compound & space group & theory & remark & result \\
\hline
CsRb3K2Tl2Te4 & Pm & PET-OMat-S (machine-learned potential) & - & VRH shear modulus G 3.34 GPa; Hill-averaged Young's modulus 9.02 GPa; Poisson's ratio (Voigt–Reuss–Hill average) 0.352; polycrystalline longitudinal sound velocity 1.929 km/s; polycrystalline transverse sound velocity 0.922 km/s; elastic-constant Debye temperature T_D 84.42 K \\
InAlP2(110)/Hf interface & - & r2SCAN with HSE06 band edges & this method failed a lab check: a barrier's change between two contacts on one III–V crystal; this method failed a lab check: a barrier's change between two nitrides or other such compounds on Si or Ge & electron barrier height 0.90 eV; hole barrier height 1.33 eV \\